Simulation summary

- HgIn₂Te₂ [P2₁/m, No. 11]: r2SCAN+rVV10 volume of the conventional unit cell (10 atoms) 301.5 Å³
- Ba₂Cu₂O₃ [C2/m, No. 12]: MACE-MPA-0 (machine-learned potential) volume of the conventional unit cell (Z = 2) 307.1 Å³
- Fe5AlSi4 [P4/mmm]: PBEsol unit cell volume 103.9 Å³, number of formula units Z 1, volume per atom 10.39 Å³
- LiTl(SeO₄)₂ [C2/m, No. 12]: r2SCAN volume of the conventional unit cell 319.4 Å³, number of atoms in the cell 24, volume per atom 13.31 Å³
- CaAu₄Ag₂ [I4/mmm, No. 139]: PET-OMat-S (machine-learned potential) cell volume 281.3 Å³, number of formula units Z 2, volume per atom 20.09 Å³
- AlN (aluminum nitride): r2SCAN cell volume V (4 atoms) 41.52 Å³
- PdTi2S4 [C2/m]: r2SCAN+rVV10 cell volume V (14 atoms) 240.7 Å³
- BaTaO₃ [Pm3̄m, No. 221]: r2SCAN unit cell volume (5 atoms) 68.50 Å³